Calculated properties

SbS [P-3m1]; SevenNet-l3i5+D3(BJ) (machine-learned potential); atomic volume: 24.3 Å^3/atom
CsKO4Pt2 [Amm2, #38], (010) slab, thickness t = 10.2 Å; HSE06 (remark: doubtful: it includes the strain energy of another functional's geometry); E_surf: 0.12 J m-2
Mo2O11P2 [Pnma, #62], vacancy on the oxygen sublattice (V_O), multiplicity 4, Wyckoff letter c, fractional position 0.05, 0.25, 0.08; DD-RSH-CAM (remark: further charges may be stable); E(+2/+1) - E_VBM: 2.74 eV; E_CBM - E(+2/+1): 3.50 eV
L12 LuPt3 [Pm-3m]; r²SCAN; energy of cohesion: 6.43 eV atom⁻¹
defect chalcopyrite Ga2S4Zn; vdW-DF2; atomic volume: 23.0 Å^3/atom
H62Mg48O147Si34 [Pm, #6]; r2SCAN+rVV10; atomic volume: 9.9 Å^3/atom
AlCo4Zr [F-43m, #216]; r2SCAN+DMFT at 600 K with a fixed double counting (remark: with mostly assumed scattering); paramagnetic-state electron thermal conductivity at 600 K from dynamical mean-field theory: 20.1 W/(m·K)
SeSn4Te3 [Cmmm, #65], selenium-site arsenic (As_Se), 1-in-4 replacement; LDA (remark: doubtful: it includes the strain energy of another functional's geometry); substitutional energy: 0.90 eV
NSiZr3 [Cmcm, #63]; r²SCAN; principal EFG component Vzz at the Si site: -0.90 ×10²¹ V/m²; (Vxx − Vyy)/Vzz at the Si site: 0.04; principal EFG component Vzz at the N site: -1.25 ×10²¹ V/m²; (Vxx − Vyy)/Vzz at the N site: 0.89; magnitude of e²qQ/h at the N site: 0.619 MHz; highest nuclear quadrupole resonance frequency of nitrogen: 0.603 MHz
Ag2K2S4U [C2/m, #12]; HSE06; theoretical energy band gap: 2.26 eV
Pmc21 AlInN2(010) [wurtzite (10-10)] on Cm ScAl3N4(010) [wurtzite (11-20)]; r2SCAN+rVV10; ideal work of separation (W_sep): 1.84 J m-2; closest atomic contact across the interface: 1.56 Å; interfacial dipole shift: 0.399 eV
NiWO4 [P2/c], -1% biaxial strain in the (010) plane; PBEsol; lowest photon energy hν with α ≥ 10 μm⁻¹: 2.242 eV; reflectance (589 nm): 29.29 %; RI at 589 nm: 3.309; 589 nm extinction coefficient: 0.390; RI at 193 nm: 1.781; 193 nm extinction coefficient: 1.165